Calculated properties

When the Ti(0001)/Cu<sub>3</sub>AsS<sub>4</sub>(110) interface is calculated with r2SCAN+rVV10 (remark: this method failed a lab check: work of separation), the work of separation is 4.01 J/m². We ran r2SCAN+rVV10 on the TaMoN(001)/Cu(111) interface, coincidence cell 2 and found that its work of separation is 2.10 J/m², its shortest distance across is 2.09 Å and its contact potential is -2.01 eV. We ran r2SCAN+rVV10 on the YMg(110)/YPt<sub>2</sub>(110) interface and found that its work of separation is 3.23 J/m², its shortest distance across is 2.57 Å and its contact potential is -0.669 eV. When Fd-3m La2Zr2O7(110) on P-4m2 Si3Ge(112) [diamond structure (110)] is calculated with r2SCAN+rVV10, the work of separation is 1.36 J/m², the shortest distance across is 1.72 Å and the interface dipole is -2.06 eV. When the Pd<sub>16</sub>S<sub>7</sub>(110)/TiC(100) interface is calculated with r2SCAN+rVV10, the work of separation is 2.34 J/m² and the shortest distance across is 1.80 Å. We ran r2SCAN+rVV10 on the BaF<sub>2</sub>(111)/Re(0001) interface (remark: this method failed a lab check: a work of adhesion's change between two substrates) and found that its work of separation is 0.64 J/m², its work of adhesion (at most twice the metal's surface energy) is 0.64 J/m² and its contact angle is 143 degrees. We ran r2SCAN+rVV10 on the hexagonal YSi<sub>2</sub>(11-20)/HfRu(111) interface and found that its work of separation is 3.94 J/m², its shortest distance across is 2.37 Å and its contact potential is -0.39 eV. When the Nb<sub>5</sub>Te<sub>4</sub>(100)/WSe<sub>2</sub>(0001) interface is calculated with r2SCAN+rVV10 (remark: this method failed a lab check: work of separation), the work of separation is 0.187 J/m². When the CoPt(001)/NaRhO<sub>2</sub>(10-14) interface is calculated with r2SCAN+rVV10 (remark: this method failed a lab check: work of separation), the work of separation is 2.34 J/m². We ran r2SCAN+rVV10 on Ta(110) on BaO(110) (rock salt structure) (remark: this method failed a lab check: a work of adhesion's change between two substrates) and found that its work of separation is 1.90 J/m², its work of adhesion (at most twice the metal's surface energy) is 1.90 J/m² and its contact angle is 110 degrees. We ran r2SCAN+rVV10 on the A15 W(111)/SrIn<sub>2</sub>P<sub>2</sub>(0001) interface (remark: this method failed a lab check: work of separation) and found that its work of separation is 3.38 J/m². We ran r2SCAN+rVV10 on the ScPt<sub>3</sub>(100)/t-HfO<sub>2</sub>(001) interface (remark: this method failed a lab check: work of separation) and found that its work of separation is 1.97 J/m².